First-principles data

r²SCAN run on tetragonal NaGaO2 [No. 122] finished: unit cell volume = 205.9 Å³, number of atoms in the cell = 16